r²SCAN predicts that YSc5Se6 [C2/m] has a main component V_zz of the EFG tensor at Y of -0.49 ×10²¹ V/m² and a η of the EFG at Y of 0.28.
r²SCAN gives ScCoGe [P4/nmm] a main component V_zz of the EFG tensor at Sc of -0.83 ×10²¹ V/m², a η of the EFG at Sc of 0.00, an absolute value of the nuclear quadrupole coupling constant of scandium of 4.42 MHz, a highest pure quadrupole resonance frequency of scandium of 0.947 MHz, a main component V_zz of the EFG tensor at Co of -3.04 ×10²¹ V/m² and a η of the EFG at Co of 0.00.
r²SCAN predicts that BaHg(SeO3)2 [R-3] has a main component V_zz of the EFG tensor at Ba of 1.87 ×10²¹ V/m², a η of the EFG at Ba of 0.00, an absolute value of the nuclear quadrupole coupling constant of barium of 10.7 MHz, a highest pure quadrupole resonance frequency of barium of 5.34 MHz, a main component V_zz of the EFG tensor at Se of -34.5 ×10²¹ V/m² and a η of the EFG at Se of 0.00.
r²SCAN predicts that Ba2Pd5Au12 [R-3m] has a main component V_zz of the EFG tensor at Ba of 5.00 ×10²¹ V/m², a η of the EFG at Ba of 0.00, an absolute value of the nuclear quadrupole coupling constant of barium of 28.5 MHz and a highest pure quadrupole resonance frequency of barium of 14.3 MHz.
r²SCAN gives LaFeP2 [P4/nmm] a main component V_zz of the EFG tensor at La of -9.47 ×10²¹ V/m², a η of the EFG at La of 0.03, an absolute value of the nuclear quadrupole coupling constant of lanthanum of 47.2 MHz, a highest pure quadrupole resonance frequency of lanthanum of 10.1 MHz, a main component V_zz of the EFG tensor at Fe of -0.54 ×10²¹ V/m² and a η of the EFG at Fe of 0.86.
r²SCAN gives CaMgNi [Pnma] a main component V_zz of the EFG tensor at Ca of 1.30 ×10²¹ V/m², a η of the EFG at Ca of 0.09, an absolute value of the nuclear quadrupole coupling constant of calcium of 1.29 MHz, a highest pure quadrupole resonance frequency of calcium of 0.275 MHz, a main component V_zz of the EFG tensor at Mg of -0.41 ×10²¹ V/m² and a η of the EFG at Mg of 0.25.
r²SCAN predicts that YMg4Pt [Pmma] has a main component V_zz of the EFG tensor at Y of 6.01 ×10²¹ V/m² and a η of the EFG at Y of 0.57.
r²SCAN gives CrNb3Se6 [P6_322] a main component V_zz of the EFG tensor at Cr of -1.83 ×10²¹ V/m², a η of the EFG at Cr of 0.00, an absolute value of the nuclear quadrupole coupling constant of chromium of 6.63 MHz, a highest pure quadrupole resonance frequency of chromium of 3.32 MHz, a main component V_zz of the EFG tensor at Se of 7.43 ×10²¹ V/m² and a η of the EFG at Se of 0.26.
r²SCAN gives magnesium titanium trioxide [P-1] a main component V_zz of the EFG tensor at Mg of -1.15 ×10²¹ V/m², a η of the EFG at Mg of 0.88, an absolute value of the nuclear quadrupole coupling constant of magnesium of 5.56 MHz, a highest pure quadrupole resonance frequency of magnesium of 1.50 MHz, a main component V_zz of the EFG tensor at Ti of 3.30 ×10²¹ V/m² and a η of the EFG at Ti of 0.73.
r²SCAN gives Rb5InPb8 [R-3m] a main component V_zz of the EFG tensor at In of -10.4 ×10²¹ V/m², a η of the EFG at In of 0.00, an absolute value of the nuclear quadrupole coupling constant of indium of 194 MHz and a highest pure quadrupole resonance frequency of indium of 32.3 MHz.
r2SCAN+rVV10 gives KHg2AlBr4 [P1] a main component V_zz of the EFG tensor at K of -0.79 ×10²¹ V/m², a η of the EFG at K of 0.54, an absolute value of the nuclear quadrupole coupling constant of potassium of 1.15 MHz, a highest pure quadrupole resonance frequency of potassium of 0.602 MHz, a main component V_zz of the EFG tensor at Al of 0.46 ×10²¹ V/m² and a η of the EFG at Al of 0.71.
r²SCAN gives ordered Ag2Te0.5Se2.5 [I4/m] a main component V_zz of the EFG tensor at Ag of 1.35 ×10²¹ V/m², a η of the EFG at Ag of 0.94, a main component V_zz of the EFG tensor at Te of -16.6 ×10²¹ V/m² and a η of the EFG at Te of 0.00.
r²SCAN predicts that VRh6Pt [P4/mmm] has a main component V_zz of the EFG tensor at V of -0.78 ×10²¹ V/m², a η of the EFG at V of 0.00, an absolute value of the nuclear quadrupole coupling constant of vanadium of 0.977 MHz and a highest pure quadrupole resonance frequency of vanadium of 0.209 MHz.
r²SCAN predicts that Sc2RhIr [P4/mmm] has a main component V_zz of the EFG tensor at Sc of -0.06 ×10²¹ V/m², a η of the EFG at Sc of 0.00, an absolute value of the nuclear quadrupole coupling constant of scandium of 0.303 MHz, a highest pure quadrupole resonance frequency of scandium of 0.065 MHz, a main component V_zz of the EFG tensor at Rh of 0.37 ×10²¹ V/m² and a η of the EFG at Rh of 0.00.
r²SCAN predicts that RhSbO4 [I4_1md] has a main component V_zz of the EFG tensor at Rh of 7.12 ×10²¹ V/m², a η of the EFG at Rh of 0.63, a main component V_zz of the EFG tensor at Sb of -7.21 ×10²¹ V/m², a η of the EFG at Sb of 0.42, an absolute value of the nuclear quadrupole coupling constant of antimony of 94.7 MHz and a highest pure quadrupole resonance frequency of antimony of 27.5 MHz.
r²SCAN gives TiV3 [P4/nmm] a main component V_zz of the EFG tensor at Ti of -0.09 ×10²¹ V/m², a η of the EFG at Ti of 0.62, an absolute value of the nuclear quadrupole coupling constant of titanium of 0.517 MHz and a highest pure quadrupole resonance frequency of titanium of 0.106 MHz.
r2SCAN+U predicts that MnRhTiO6 [P-31c] has a main component V_zz of the EFG tensor at Ti of -0.61 ×10²¹ V/m², a η of the EFG at Ti of 0.00, an absolute value of the nuclear quadrupole coupling constant of titanium of 3.65 MHz, a highest pure quadrupole resonance frequency of titanium of 0.782 MHz, a main component V_zz of the EFG tensor at O of 8.99 ×10²¹ V/m² and a η of the EFG at O of 0.68.
r²SCAN predicts that SrMg2Ga [P4/nmm] has a main component V_zz of the EFG tensor at Sr of 3.68 ×10²¹ V/m², a η of the EFG at Sr of 0.00, an absolute value of the nuclear quadrupole coupling constant of strontium of 27.2 MHz, a highest pure quadrupole resonance frequency of strontium of 4.53 MHz, a main component V_zz of the EFG tensor at Ga of -0.72 ×10²¹ V/m² and a η of the EFG at Ga of 0.00.
r²SCAN gives BaB4O7 [Pnma] a main component V_zz of the EFG tensor at Ba of -7.91 ×10²¹ V/m², a η of the EFG at Ba of 0.57, an absolute value of the nuclear quadrupole coupling constant of barium of 45.1 MHz and a highest pure quadrupole resonance frequency of barium of 23.7 MHz.
r²SCAN predicts that Zr2TaRh3 [Immm] has a main component V_zz of the EFG tensor at Zr of 2.86 ×10²¹ V/m², a η of the EFG at Zr of 0.04, an absolute value of the nuclear quadrupole coupling constant of zirconium of 12.2 MHz, a highest pure quadrupole resonance frequency of zirconium of 3.66 MHz, a main component V_zz of the EFG tensor at Ta of 11.2 ×10²¹ V/m² and a η of the EFG at Ta of 0.19.
r²SCAN gives Na6CeO5 [I4mm] a main component V_zz of the EFG tensor at Ce of 21.7 ×10²¹ V/m² and a η of the EFG at Ce of 0.00.
r2SCAN+rVV10 predicts that RbPmMgBr6 [P-31c] has a main component V_zz of the EFG tensor at Rb of -0.86 ×10²¹ V/m², a η of the EFG at Rb of 0.00, an absolute value of the nuclear quadrupole coupling constant of rubidium of 2.76 MHz, a highest pure quadrupole resonance frequency of rubidium of 1.38 MHz, a main component V_zz of the EFG tensor at Mg of -0.173 ×10²¹ V/m² and a η of the EFG at Mg of 0.00.
r²SCAN predicts that GaAlS3 [Pnma] has a main component V_zz of the EFG tensor at Ga of -0.83 ×10²¹ V/m², a η of the EFG at Ga of 0.85, an absolute value of the nuclear quadrupole coupling constant of gallium of 3.44 MHz, a highest pure quadrupole resonance frequency of gallium of 1.92 MHz, a main component V_zz of the EFG tensor at Al of -0.62 ×10²¹ V/m² and a η of the EFG at Al of 0.55.
r²SCAN predicts that HoSnGe [Cmcm] has a main component V_zz of the EFG tensor at Sn of -17.2 ×10²¹ V/m², a η of the EFG at Sn of 0.14, a main component V_zz of the EFG tensor at Ge of -10.9 ×10²¹ V/m², a η of the EFG at Ge of 0.67, an absolute value of the nuclear quadrupole coupling constant of germanium of 51.7 MHz and a highest pure quadrupole resonance frequency of germanium of 8.29 MHz.
r²SCAN gives Mg2Co2Al [Immm] a main component V_zz of the EFG tensor at Mg of -1.21 ×10²¹ V/m², a η of the EFG at Mg of 0.87, an absolute value of the nuclear quadrupole coupling constant of magnesium of 5.81 MHz, a highest pure quadrupole resonance frequency of magnesium of 1.57 MHz, a main component V_zz of the EFG tensor at Co of -3.06 ×10²¹ V/m² and a η of the EFG at Co of 0.54.
r²SCAN gives Y3RuIr2In2Sn [Amm2] a main component V_zz of the EFG tensor at Ru of 9.07 ×10²¹ V/m², an absolute value of the nuclear quadrupole coupling constant of ruthenium of 101 MHz, a highest pure quadrupole resonance frequency of ruthenium of 30.0 MHz, a main component V_zz of the EFG tensor at In of -3.45 ×10²¹ V/m² and a η of the EFG at In of 0.19.
r²SCAN gives LaCuAuGa2 [Imm2] a main component V_zz of the EFG tensor at La of 4.16 ×10²¹ V/m², a η of the EFG at La of 0.59, an absolute value of the nuclear quadrupole coupling constant of lanthanum of 20.7 MHz, a highest pure quadrupole resonance frequency of lanthanum of 4.27 MHz and a main component V_zz of the EFG tensor at Cu of 0.51 ×10²¹ V/m².
r²SCAN gives Hf4ZnC2P [P-6m2] a main component V_zz of the EFG tensor at P of -0.23 ×10²¹ V/m² and a η of the EFG at P of 0.00.
r²SCAN predicts that BaPd2SnSb [P4/nmm] has a main component V_zz of the EFG tensor at Sb of -24.3 ×10²¹ V/m², a η of the EFG at Sb of 0.00, an absolute value of the nuclear quadrupole coupling constant of antimony of 319 MHz and a highest pure quadrupole resonance frequency of antimony of 95.8 MHz.
r²SCAN gives Ca2InSi2 [P4/mbm] a main component V_zz of the EFG tensor at Ca of 1.32 ×10²¹ V/m², a η of the EFG at Ca of 0.48, an absolute value of the nuclear quadrupole coupling constant of calcium of 1.30 MHz, a highest pure quadrupole resonance frequency of calcium of 0.271 MHz, a main component V_zz of the EFG tensor at In of -6.27 ×10²¹ V/m² and a η of the EFG at In of 0.00.
r²SCAN predicts that YMgPd4Al2 [R-3m] has a main component V_zz of the EFG tensor at Y of -5.32 ×10²¹ V/m², a η of the EFG at Y of 0.00, a main component V_zz of the EFG tensor at Mg of -0.27 ×10²¹ V/m², a η of the EFG at Mg of 0.00, an absolute value of the nuclear quadrupole coupling constant of magnesium of 1.30 MHz and a highest pure quadrupole resonance frequency of magnesium of 0.391 MHz.
r²SCAN gives Pd2Au2In3 [Cmmm] a main component V_zz of the EFG tensor at Pd of 2.04 ×10²¹ V/m², a η of the EFG at Pd of 0.27, an absolute value of the nuclear quadrupole coupling constant of palladium of 32.6 MHz and a highest pure quadrupole resonance frequency of palladium of 9.65 MHz.